Sm3Rh (Pnma) by r2SCAN meta-GGA => N_5d(EF) of Sm in states/(eV·Sm atom) 1.00, N_4d(EF) of Rh in states/(eV·Rh atom) 0.27
Y3GaO6 (No. 36), Y 3d, reference: yttrium, in space group 194 by r2SCAN meta-GGA => core-level binding energy referenced to the VBM 154.91 eV, core-electron binding energy shift (ΔCEBE) -0.89 eV, initial-state BE shift -3.34 eV, screening contribution to the core-level shift 2.44 eV
Sc3AsTe3 (P21/m), neutral As vacancy, 28-atom cell by optB86b-vdW => density of electronic states g(E) within roughly 0.4 eV on either side of the Fermi level 0.328 states/eV per atom
NaLiOsBr6 (P-31c) by r²SCAN+rVV10 => average net Bader charge per Na atom 0.87 e, average net Bader charge per Li atom 0.90 e, average net Bader charge per Os atom 1.16 e, average net Bader charge per Br atom -0.49 e